Within MVS, ordered Ta₀.₅Nb₀.₅N (space group #25) (Pmm2 site ordering, fraction of unlike pairs = 33%) is found to have a density of states N(E) averaged over approximately E_F ± 0.4 eV of 0.113 states/eV per atom.
Within r2SCAN meta-GGA, Hf3Co3Ni3In2Ga (space group Imm2) is found to have a density of states N(E) averaged over approximately E_F ± 0.4 eV of 0.287 states/eV per atom, a near-E_F spin polarization of 24.53 % and a largest single-site spin moment (m_max) of 1.541 Bohr magnetons.
Within MS2, substitutional Ga on the Al site (11-fold site) in IrAl₃ (space group #194) (16.7% Ga doping) is found to have a density of states N(E) averaged over approximately E_F ± 0.4 eV of 0.246 states/eV per atom.
TiFe6Ge4Si2 (space group P6/mmm) was studied in r2SCAN meta-GGA (remark: doubtful: the run may have ended in a false, metastable or unconverged electronic or spin state), where its density of states N(E) averaged over approximately E_F ± 0.4 eV equals 0.542 states/eV per atom and its largest single-site spin moment (m_max) equals 2.355 Bohr magnetons.
Within HSE06 hybrid DFT, a neutral Zn-on-Fe antisite in Y4FeZn3 (space group P4/mmm) (32-atom cell) (remark: doubtful: the cells may be in different spin or electronic states, so their differences needn't come from the stated change) is found to have a density of states N(E) averaged over approximately E_F ± 0.4 eV of 0.613 states/eV per atom, a near-E_F spin polarization of -2.70 %, a total spin moment per cell of 3.945 Bohr magnetons and a largest single-site spin moment (m_max) of 2.884 Bohr magnetons.
Within r2SCAN meta-GGA, Y₂Zr₄Pt₅Rh (space group #139) is found to have a density of states N(E) averaged over approximately E_F ± 0.4 eV of 0.727 states/eV per atom, a Hill-averaged shear modulus G_H of 35.84 GPa, a modulus of elasticity (Hill average) of 99.04 GPa, a largest normal-mode wavenumber at the simulation cell's Brillouin-zone center of 204.8 1/cm, a Poisson's ratio ν_H in the Hill approximation of 0.382 and a longitudinal wave speed c_L in a polycrystal of 4.041 km s⁻¹.
Within DFT (PBEsol), Zr₈Zn₇Cu (space group #139) (close dopant pair) is found to have a density of states N(E) averaged over approximately E_F ± 0.4 eV of 0.664 states/eV per atom.
Substitutional Ga on the Co site in CoNiB (space group #43) (substituted fraction x = 1/8) was studied in DFT-LDA, where its density of states N(E) averaged over approximately E_F ± 0.4 eV equals 0.717 states/eV per atom.
Within r2SCAN meta-GGA, VCl₂I (space group #38) is found to have a density of states N(E) averaged over approximately E_F ± 0.4 eV of 0.358 states/eV per atom, a near-E_F spin polarization of 98.15 % and a largest single-site spin moment (m_max) of 1.876 Bohr magnetons.
Within optB88-vdW, ordered Ge₀.₅Si₅.₅C (space group #160) (uniaxial [0001] strain of -2.4%) is found to have a density of states N(E) averaged over approximately E_F ± 0.4 eV of 0.082 states/eV per atom.
BaSr₃Ca₂Tc₂O₁₂ (space group #81) was studied in HSE12s+SOC (remark: doubtful: the run may have ended in a false, metastable or unconverged electronic or spin state), where its density of states N(E) averaged over approximately E_F ± 0.4 eV equals 0.259 states/eV per atom.
TiNbSe (space group #129) was studied in vdW-DF3-opt2, where its density of states N(E) averaged over approximately E_F ± 0.4 eV equals 0.681 states/eV per atom.
Within HSE06 hybrid DFT, neutral Ga on the Al site in Sr₃Ga₃Al₂ (space group #11) (32-site supercell) is found to have a density of states N(E) averaged over approximately E_F ± 0.4 eV of 0.278 states/eV per atom.
YbFe₂ (space group #194) was studied in mBEEF (remark: 4f moments left out), where its density of states N(E) averaged over approximately E_F ± 0.4 eV equals 0.997 states/eV per atom, its near-E_F spin polarization equals -60.45 % and its largest single-site spin moment (m_max) equals 2.419 Bohr magnetons.
Ba3Mg3Au6ZnCd2 (space group C2) was studied in r2SCAN meta-GGA, where its density of states N(E) averaged over approximately E_F ± 0.4 eV equals 0.459 states/eV per atom and its energy relative to the composition-weighted average of BaMgAu₂Zn and BaMgAu₂Cd in their C2 forms equals 7.277 meV per atom.
Within r2SCAN+rVV10, a neutral La vacancy in La2IrNi4Sb3 (space group P-4m2) (30-atom cell) is found to have a density of states N(E) averaged over approximately E_F ± 0.4 eV of 0.908 states/eV per atom.